When CoFe2Ni (space group Pmm2) is calculated with r²SCAN (remark: another spin order may be lower), the net moment per formula unit is 8.08 μB. When KLiMnAs2O6 (space group P21) is calculated with r2SCAN+U, the net moment per formula unit is 0.00 μB. When LiZnAl4Sb5 (space group I-4) is calculated with r²SCAN, the net moment per formula unit is 0.00 μB. When Ca2NiSi (space group Amm2) is calculated with r²SCAN (remark: the magnetic order is undecided), the net moment per formula unit is 0.00 μB. We ran r²SCAN on Mn3IrAl2 (space group Amm2) and found that its net moment per formula unit is 0.00 μB. We ran r2SCAN+U on BaSrTiF6 (space group Aea2) (remark: the magnetic order is undecided) and found that its net moment per formula unit is 2.00 μB. When MnSnGe (space group P4/nmm) is calculated with WC (remark: not the ground state), the net moment per formula unit is 2.89 μB. When Ni9Cu2Ag (space group C2/m) is calculated with PBEsol (remark: doubtful: it relaxed to a cell whose proportions differ from the given one's by over 8%; another spin order may be lower), the net moment per formula unit is 4.97 μB. When Cu8Hg3IrSi4Te8Se8 (space group C2) is calculated with r2SCAN+rVV10, the net moment per formula unit is 0.00 μB. We ran r²SCAN on NaSb3O4I2 (space group Amm2) and found that its net moment per formula unit is 0.00 μB. We ran r²SCAN on Co5Al4Ge (space group R-3m) and found that its net moment per formula unit is 0.00 μB. When InV2O6 (space group C2/m) is calculated with HSE06, the net moment per formula unit is 0.00 μB. We ran r²SCAN on Mo2CrGe (space group P4_2/mmc) and found that its net moment per formula unit is 0.00 μB. When FePtNi2 (space group F222) is calculated with TASK (remark: another spin order may be lower), the net moment per formula unit is 5.08 μB. We ran r²SCAN on TmAgSe2 (space group P-42_1m) (remark: other calculations of this phase find no net moment) and found that its net moment per formula unit is 1.96 μB. We ran r2SCAN+rVV10 on LiHg3 (space group P6_3/mmc) and found that its net moment per formula unit is 0.00 μB. When ZnB2S4 (space group I-4) is calculated with r2SCANh, the net moment per formula unit is 0.00 μB. When L12 uranium trialuminide is calculated with vdW-DF-cx (remark: in its own antiferromagnetic order), the net moment per formula unit is 0.00 μB. When KMn2O4 (space group P-1) is calculated with r2SCAN+U, the net moment per formula unit is 0.00 μB. When NaMoF6 (space group C2/m) is calculated with r2SCAN+U (remark: the magnetic order is undecided), the net moment per formula unit is 1.00 μB. We ran r2SCAN+U on KCrF4 (space group Cmcm) and found that its net moment per formula unit is 0.00 μB. When YIrP (space group Pnma) is calculated with r²SCAN, the net moment per formula unit is 0.00 μB. When BaTe3 (barium tritelluride) (space group P-42_1m) is calculated with r²SCAN, the net moment per formula unit is 0.00 μB. When La2Cu2O5 (space group C2/c) is calculated with r²SCAN, the net moment per formula unit is 0.00 μB.